La2Te4SeS (Amm2, #38) / r2SCAN+rVV10 / cell volume V: 468.5 Å³ / number of atoms in the cell: 16
Ti2V2O9 (C2/m, #12) / r2SCAN+rVV10 / cell volume V (52 atoms): 630.2 Å³
TiVSi (P4/nmm, #129) / r2SCAN / cell volume V (6 atoms): 86.18 Å³
Cd4STe3 (Cm, #8) / PBEsol / cell volume V: 504.8 Å³ / number of formula units Z: 2